First-principles data

SrAg3Ga2(110) surface (space group C2/m), 8.2 Å thick film
functional: HSE06
calculated band gap: 0.0 eV

Mg2Cu3Si(10-12) surface (space group P63/mmc)
functional: r²SCAN
surface energy: 1.3 J/m2

Ca2Nb3O8 (space group C2/m)
functional: r²SCAN
shear modulus: 44.3 GPa
Young's modulus: 120 GPa
Poisson ratio: 0.35
density: 4.67 g/cm³
hydrostatic bulk modulus: 136 GPa
universal anisotropy index: 1.8

Hf2Cu4ZnAl (space group P-3m1)
functional: r²SCAN
electrons per atom (filled shells, Al 3p): 2.8
band centre from the Fermi level (filled shells, Al 3p): -3.08 eV

film of hexagonal BeO(10-10) on loellingite FeAs2(010)
functional: r2SCAN+rVV10 with HSE06 band edges
valence offset (film less substrate): -2.64 eV
conduction offset (film less substrate): 5.63 eV

SrScSi4N7 (space group P63mc)
functional: Meep, on r2SCAN with the gap of HSE06
wire-grid extinction ratio at 193 nm: 18.9 dB
wire-grid transmittance at 193 nm: 37 %

Ca4CuGa (space group I422)
functional: r²SCAN
width of hyperbolic range: 0.00 eV
mean interband ε2 from 800 to 2500 nm: 32

FrTcF8 (space group P4/nmm)
functional: r²SCAN
energy above hull: 0.0 meV/atom
density: 4.79 g/cm³
formation energy with spin-orbit coupling: -2.221 eV/atom

K2Mn(SeO3)2 (space group R-3m)
functional: r2SCAN+U
electrons per atom (filled shells, K 3p): 6.0
band centre from the valence band top (filled shells, K 3p): -12.93 eV
electrons per atom (filled shells, Mn 3d): 5.2
band centre from the valence band top (filled shells, Mn 3d): -2.32 eV
electrons per atom (filled shells, Se 4p): 2.1
band centre from the valence band top (filled shells, Se 4p): -5.76 eV

K3O(NO2) (space group I4cm)
functional: r²SCAN
remark: without LO-TO splitting
top optical phonon: 1255 cm-1

Hf2CrPd (space group P4/mmm)
functional: r²SCAN
net moment: 0.3 μB/atom

NaGd4S5 (space group R-3m), temperature: 300
functional: r²SCAN
share of the heat-carrying phonons' scattering that is by four-phonon collisions at 300 K by the Boltzmann equation in r2SCAN: 19.2 %
free path beyond which half of the heat is carried at 300 K by the Boltzmann equation in r2SCAN: 66.7 nm

MnSc2ZrS6 (space group R3)
functional: r²SCAN
distance to the next valence band of its spin: 0.02 eV

P-6m2 NbN(10-10) on Pnma BaH2(001)
functional: r2SCAN+rVV10 with HSE06 band edges
remark: this method failed a lab check: a barrier's change between two metals on one substrate
electron barrier: 2.70 eV
hole barrier: 1.18 eV

WPd4 (space group I4/m)
functional: SCAN
remark: doubtful: the average over energy may be far from the value at the Fermi level itself, and can even change the other way
density of states within about 0.2 eV of the Fermi level: 0.678 states/eV per atom

TbTaO4 (space group P2/c)
functional: r²SCAN
electron density of states mass: 2.9 m_e
effective density of conduction states at 300 K: 1.2e+20 per cm³
distance to the next conduction band: 0.13 eV
hole mass: 2.2 m_e
hole density of states mass: 2.3 m_e
effective density of valence states at 300 K: 8.6e+19 per cm³

Ca4Pt (space group Cmce)
functional: r2SCAN+rVV10
width of hyperbolic range: 0.00 eV
mean interband ε2 from 800 to 2500 nm: 37

CsLiTlCl3 (space group P21/m)
functional: r2SCAN+rVV10
electrons per atom (filled shells, Cs 5p): 6.0
band centre from the valence band top (filled shells, Cs 5p): -6.84 eV
electrons per atom (filled shells, Tl 6s): 1.9
band centre from the valence band top (filled shells, Tl 6s): -2.91 eV
electrons per atom (filled shells, Tl 6p): 0.8
electrons per atom (filled shells, Cl 3p): 5.7

Sr3Rh2O7 (space group Ccce)
functional: r²SCAN
magnetisation: 0.15 T
spin polarisation at Fermi level: -100 %

TlBiS2 (space group R-3m)
functional: r2SCAN0
energy of formation: -0.5 eV/atom

Li4SnP6O18 (space group P1)
functional: r²SCAN
electrons per atom (filled shells, O 2p): 5.0
band centre from the valence band top (filled shells, O 2p): -3.77 eV

Gd3NbO7 (space group Pnma)
functional: r²SCAN
elastic constant (C44): 67.0 GPa
elastic constant (C55): 70.6 GPa
elastic constant (C66): 105 GPa

Sc6PtSb2 (space group P-62m)
functional: r²SCAN
plasma frequency: 2.20 eV
rms Fermi velocity: 2.50 ×10⁵ m/s
resistivity times mean free path: 26.7 ×10⁻¹⁶ Ω m²
lowest plasma frequency: 1.51 eV
highest plasma frequency: 3.15 eV
resistivity times mean free path along best axis: 13.4 ×10⁻¹⁶ Ω m²

manganese uranate (space group Imma)
functional: r2SCAN+U
mean phonon frequency (Mn): 183 cm-1
mean phonon frequency (U): 159 cm-1
mean phonon frequency (O): 376 cm-1